monoclinic Cd₂ZnPSCl (Cc, monoclinic) | r2SCAN meta-GGA | bulk modulus 39 GPa